Calculated properties

| Compound | Symmetry | Theory | Remark | Result |
|---|---|---|---|---|
| CrPt4AuP | P4/mmm | PET-OMat-S (machine-learned potential) | - | volume of the conventional unit cell (Z = 1) 110.1 Å³ |
| Pd2ClF3 | Pmn2_1 | r²SCAN | - | volume of the conventional unit cell 185.8 Å³; number of atoms in the cell 12 |
| NaMoF6 | Fm-3m | GGA-PBEsol | - | volume of the conventional unit cell (32 atoms) 581.1 Å³ |
| PtGeO4 | Cmmm | r²SCAN | - | volume of the conventional unit cell 121.4 Å³; number of atoms in the cell 12 |
| Ag2U3Se8 | P-1 | r2SCAN+rVV10 | - | volume of the conventional unit cell 365.2 Å³; number of atoms in the cell 13; volume per atom 28.09 Å³ |
| CsRbO | F-43m | MS1 | - | volume of the conventional unit cell 351.2 Å³; number of atoms in the cell 12 |
| Na2Ni3 | C2/m | HSE | doubtful | volume of the conventional unit cell 179.4 Å³; number of formula units Z 2 |
| CaPdCoSb2 | P-4m2 | PET-OMat-S (machine-learned potential) | - | volume of the conventional unit cell (Z = 1) 110.1 Å³ |
| AgTa4S8 | Pm | r2SCAN+rVV10 | - | volume of the conventional unit cell (13 atoms) 254.3 Å³ |
| InAuSe | Cmme | SevenNet-0 (machine-learned potential) | - | volume of the conventional unit cell (12 atoms) 404.3 Å³ |
| RuSn2 | I4/mcm | HSE | - | volume of the conventional unit cell 231.1 Å³; number of formula units Z 4 |
| Pb4CdS3Se2 | I4mm | GGA-PBEsol | - | volume of the conventional unit cell 513.1 Å³; number of formula units Z 2 |